DFT results

## CuIn [I4/m, No. 87]
r²SCAN results
volume of the conventional unit cell: 305.3 Å³
number of formula units Z: 8

## TiV2O4 [Fd-3m, No. 227]
r²SCAN results
cell volume (56 atoms): 607.6 Å³
volume per atom: 10.85 Å³

## YAuSe2 [Pc, No. 7]
r²SCAN results
unit cell volume: 189.0 Å³
number of atoms in the cell: 8

## PtPd6Ag [Fm-3m, No. 225]
WC results
volume of the unit cell (Z = 4): 477.8 Å³

## ordered In0.875Ga0.125Te0.375Se0.625 [P3m1, No. 156]
rev-vdW-DF2 results
cell volume: 507.1 Å³
number of atoms in the cell: 16

## WPd6Ga [P4/mmm, No. 123]
PET-OMat-S (machine-learned potential) results
volume of the conventional unit cell: 121.3 Å³
number of formula units Z: 1
volume per atom: 15.16 Å³

## hP12-WB2 [P63/mmc]
GGA-PBEsol results
volume of the unit cell: 109.0 Å³
number of atoms in the cell: 12

## Mg2CdHg2Te5 [I-4m2, No. 119]
MACE-MPA-0 (machine-learned potential) results
cell volume V: 721.7 Å³
number of formula units Z: 2
volume per atom: 36.09 Å³

## Rh2TiSn [I4/mmm, No. 139]
MACE-MPA-0 (a learned potential that was trained on PBE), at its own relaxed structure and not DFT's results
cell volume V (8 atoms): 125.6 Å³

## CuZnSn2As4 [I-4, No. 82]
r2SCAN+rVV10 results
unit cell volume: 387.4 Å³
number of atoms in the cell: 16
volume per atom: 24.21 Å³

## Cs2PtHg [Fm-3m, No. 225]
r2SCAN+rVV10 results
cell volume V (16 atoms): 565.1 Å³

## Zr2TaTe6 [C2/m]
r²SCAN results
cell volume V (18 atoms): 558.5 Å³

## RbRuP [P4/nmm]
rev-vdW-DF2 results
conventional cell volume: 174.4 Å³
number of atoms in the cell: 6

## GaGeSb [R-3m, No. 166]
HSE results
volume of the unit cell (hexagonal axes, Z = 6): 486.8 Å³

## PtIrTeSe3 [Pnma, No. 62]
r²SCAN results
cell volume V: 1125 Å³
number of formula units Z: 8

## Be9O6N2 [P6_3/mmc, No. 194]
r²SCAN results
cell volume V: 233.6 Å³
number of atoms in the cell: 34

## CuO [Fm-3m, No. 225]
rVV10 results
conventional cell volume (Z = 4): 77.81 Å³
volume per atom: 9.726 Å³

## ordered Ge0.6Sn0.4Se0.2Te0.8 [Imm2, No. 44]
GGA-PBEsol results
unit cell volume: 544.3 Å³
number of atoms in the cell: 20

## In2GaAsP2 [Cc, No. 9]
r²SCAN results
cell volume (24 atoms): 590.3 Å³
volume per atom: 24.60 Å³

## CaRh5In4 [C2/m, No. 12]
GGA-PBEsol results
unit cell volume: 331.2 Å³
number of formula units Z: 2

## Fe2Co2Ni [R3m]
SevenNet-l3i5 (machine-learned potential) results
unit cell volume (hexagonal axes): 168.0 Å³
number of atoms in the cell: 15

## CdIn2SnN4 [Pmn2_1, No. 31]
r2SCAN+rVV10 results
unit cell volume (16 atoms): 247.5 Å³

## YSiH [Cmcm]
r²SCAN results
conventional cell volume: 180.4 Å³
number of formula units Z: 4

## CsCl-type PtAl
PET-OMAD-S (machine-learned potential) results
cell volume V (Z = 1): 28.63 Å³

## Hf2InN [R3m, No. 160]
HSEsol results
cell volume V (hexagonal axes, Z = 3): 196.8 Å³

## LaTiPt2Al [I-4m2, No. 119]
r2SCAN-L results
volume of the conventional unit cell: 201.9 Å³
number of formula units Z: 2

## Pd3Te2 [Cmcm, No. 63]
r²SCAN results
cell volume V: 396.8 Å³
number of formula units Z: 4

## ThPdAl [P-62m, No. 189]
r²SCAN results
unit cell volume: 192.3 Å³
number of atoms in the cell: 9

## YHfNi2 [P4/mmm, No. 123]
r²SCAN results
unit cell volume (4 atoms): 69.73 Å³

## MnAl2B [Cmcm, No. 63]
r²SCAN results
conventional cell volume (Z = 4): 187.8 Å³

## ordered CdSi0.25Ge0.75PAs [P1, No. 1]
GGA-PBEsol results
conventional cell volume (16 atoms): 371.6 Å³

## CeSnO4 [C2/c, No. 15]
GGA-PBEsol results
cell volume V: 308.4 Å³
number of formula units Z: 4